Calculated properties

| formula | symmetry | theory | result |
|---|---|---|---|
| MnCrTeO₆ | C2/c | r2SCAN+U | avg. Bader charge (Mn) 1.89 e; avg. Bader charge (Cr) 1.91 e; avg. Bader charge (Te) 3.42 e; avg. Bader charge (O) -1.20 e |
| niobium diphosphide (NbP₂) | C2/m | DFT-r2SCAN | avg. Bader charge (Nb) 1.45 e; avg. Bader charge (P) -0.73 e |
| Ba₃NbP₃O | Pnma | r2SCAN+rVV10 | avg. Bader charge (Ba) 1.42 e; avg. Bader charge (Nb) 1.73 e; avg. Bader charge (P) -1.57 e; avg. Bader charge (O) -1.28 e |
| Ba2Pd2Si | Fdd2 | DFT-r2SCAN | avg. Bader charge (Ba) 1.17 e; avg. Bader charge (Pd) -0.94 e; avg. Bader charge (Si) -0.46 e |